DFT results

Crystal  Symmetry  Functional  Result
La2OTe2  P21/c  DFT-r2SCAN  cell volume V 587.8 Å³; number of atoms in the cell 20
Ga5InN6  P2/m  WC  unit cell volume (Z = 1) 120.9 Å³